Simulation summary

| compound | space group | system | functional | electronic heat capacity coefficient γ [mJ/(mol K²)] |
|---|---|---|---|---|
| L10 CoPt | - | +2.25% shear strain between [100] and [001] | PBEsol+DMFT | 45.22 |
| B11 TiAu | P4/nmm, no. 129 | +0.8% uniaxial strain along [001] | PBEsol+DMFT | 2.920 |
| HfCrN | P4/nmm, no. 129 | - | PBEsol+DMFT | 5.325 |
| Fe₆C₃N₂ | R3̄m, no. 166 | - | PBEsol+DMFT | 44.18 |